Crystal & Space group & Functional & Result \\
\hline
monoclinic Li2SrCdCl6 & #15 & r2SCAN+rVV10 & electrons per atom (filled shells, Cd 4d) 10; band centre from the valence band top (filled shells, Cd 4d) -6.34 eV; electrons per atom (filled shells, Cl 3p) 5.8; band centre from the valence band top (filled shells, Cl 3p) -1.24 eV \\
Pt2VGe & Pmma & r²SCAN & Neel temperature 438 K; mean field temperature 709 K; Curie Weiss temperature -799 K; magnon bandwidth 254 meV; slowest magnon speed 77 km/s \\
Sr5SnTe6 & C2/m & r2SCAN+rVV10 & rms displacement along one axis at 298 K (Sr) 0.112 Å; rms displacement along one axis at 298 K (Sn) 0.134 Å; rms displacement along one axis at 298 K (Te) 0.109 Å \\
monoclinic Ti2Ta3Si4 & #14 & HSE12s & density of states within about 0.4 eV of the Fermi level 0.319 states/eV per atom \\